- NaPuS4Si (space group P-1): r2SCAN shifted to the HSE06 gap n∞ 2.11, high-frequency relative permittivity 4.45, optical constant n at 589 nm 2.18, birefringence in the long-wavelength limit 0.113, birefringence at 589 nm 0.139, Abbe coefficient 17
- Bi2Br9Rb3 (space group P2_1/c): r2SCAN+rVV10 shifted to the HSE06 gap n∞ 2.02, high-frequency relative permittivity 4.06, optical constant n at 589 nm 2.12, birefringence in the long-wavelength limit 0.013, birefringence at 589 nm 0.014, Abbe coefficient 12
- AsCa4OP (space group I4mm), P vacancy (V_P): DD-RSH-CAM (remark: further charges may be stable) triple donor level (2+/3+) above Ev 0.37 eV, triple donor level (2+/3+) below Ec 1.96 eV, double donor level (+/2+) above Ev 1.13 eV, double donor level (+/2+) below Ec 1.21 eV, donor level (0/+) above Ev 2.34 eV, donor level (0/+) below Ec 0.00 eV
- F6GaTl (space group R-3), neutral Ga vacancy (V_Ga), 32-atom cell, μi = μi(pure element): PBEsol energy of formation 13.35 eV
- C7H7N3 (space group Pca2_1): HSE06 calculated E_gap 3.26 eV
- GeSrTe2 (space group P4/mmm): PET-OMAD-S (machine-learned potential) lowest Γ-point phonon frequency excluding acoustic modes (imaginary reported as negative) -119.1 cm^-1
- hexagonal O3Pr2: vdW-DF3-opt2 formation energy per atom -3.50 eV/atom [lab value: formation enthalpy -432.5 kcal/mol (hexagonal, 298 K)]
- Ca2Ge3Zn5 (space group P-4m2): r²SCAN Ca 3d partial density of states at the Fermi level per eV per Ca atom 0.37, Zn 3d partial density of states at the Fermi level per eV per Zn atom 0.008, Ge 4s partial density of states at the Fermi level per eV per Ge atom 0.067, Ge 4p partial density of states at the Fermi level per eV per Ge atom 0.30